Computed values

Formula	Symmetry	Method	Conventional cell volume (Z = 4) [Å³]
HfWO4	I41md	DFT-r2SCAN	284.5